Calculated properties

Formula; Space group; Functional; Result
C5H8N2S; Cmcm; r2SCAN+rVV10; "C 2p orbital occupancy per atom 2.8; mean energy of the filled carbon 2p states measured from the valence band edge -6.27 eV; H 1s orbital occupancy per atom 0.6; mean energy of the filled hydrogen 1s states measured from the valence band edge -6.62 eV; N 2p orbital occupancy per atom 3.0; mean energy of the filled nitrogen 2p states measured from the valence band edge -6.63 eV"
Ni3RhIr; P-1; r2SCAN; "Ni 3d orbital occupancy per atom 8.7; normalized first moment of the occupied Ni 3d projected density of states about EF -2.25 eV; Rh 4d orbital occupancy per atom 8.3; normalized first moment of the occupied Rh 4d projected density of states about EF -3.18 eV; Ir 5d orbital occupancy per atom 8.0; normalized first moment of the occupied Ir 5d projected density of states about EF -3.57 eV"
WFeGe; F-43m; r2SCAN; "W 5d orbital occupancy per atom 4.9; mean energy of the filled tungsten 5d states measured from the valence band edge -2.57 eV; Fe 3d orbital occupancy per atom 7.0; mean energy of the filled iron 3d states measured from the valence band edge -1.81 eV; Ge 4s orbital occupancy per atom 1.3; mean energy of the filled germanium 4s states measured from the valence band edge -9.40 eV"
SrFeGe; P4/nmm; r2SCAN; "Fe 3d orbital occupancy per atom 6.7; normalized first moment of the occupied Fe 3d projected density of states about EF -2.61 eV; Ge 4s orbital occupancy per atom 1.6; normalized first moment of the occupied Ge 4s projected density of states about EF -8.45 eV; Ge 4p orbital occupancy per atom 3.9; normalized first moment of the occupied Ge 4p projected density of states about EF -2.19 eV"
CaZrZn2; P4/mmm; r2SCAN; "Zr 4d orbital occupancy per atom 3.7; normalized first moment of the occupied Zr 4d projected density of states about EF -1.79 eV; Zn 3d orbital occupancy per atom 9.9; normalized first moment of the occupied Zn 3d projected density of states about EF -7.33 eV"
C11H13BrN2O2S2; P-1; r2SCAN+rVV10; "N 2p orbital occupancy per atom 3.3; mean energy of the filled nitrogen 2p states measured from the valence band edge -5.63 eV; S 3p orbital occupancy per atom 4.0; mean energy of the filled sulfur 3p states measured from the valence band edge -2.34 eV; Br 4p orbital occupancy per atom 5.0; mean energy of the filled bromine 4p states measured from the valence band edge -3.05 eV"
RbAgBiF5; C2/c; r2SCAN; "Rb 4p orbital occupancy per atom 6.0; mean energy of the filled rubidium 4p states measured from the valence band edge -9.20 eV; Ag 4d orbital occupancy per atom 9.9; mean energy of the filled silver 4d states measured from the valence band edge -1.04 eV; Bi 6s orbital occupancy per atom 1.9; mean energy of the filled bismuth 6s states measured from the valence band edge -8.13 eV"
CoTe2; P-3m1; r2SCAN+rVV10; "Co 3d orbital occupancy per atom 8.0; normalized first moment of the occupied Co 3d projected density of states about EF -1.63 eV; Te 5s orbital occupancy per atom 1.9; normalized first moment of the occupied Te 5s projected density of states about EF -11.52 eV; Te 5p orbital occupancy per atom 4.2; normalized first moment of the occupied Te 5p projected density of states about EF -3.34 eV"
Y2Co3Ga4; Fmmm; r2SCAN; "Y 4d orbital occupancy per atom 2.2; normalized first moment of the occupied Y 4d projected density of states about EF -2.45 eV; Co 3d orbital occupancy per atom 7.8; normalized first moment of the occupied Co 3d projected density of states about EF -2.30 eV; Ga 4s orbital occupancy per atom 1.2; normalized first moment of the occupied Ga 4s projected density of states about EF -6.59 eV"
CaMgIn4; Immm; r2SCAN; "In 5s orbital occupancy per atom 1.2; normalized first moment of the occupied In 5s projected density of states about EF -5.85 eV; In 5p orbital occupancy per atom 2.5; normalized first moment of the occupied In 5p projected density of states about EF -2.87 eV"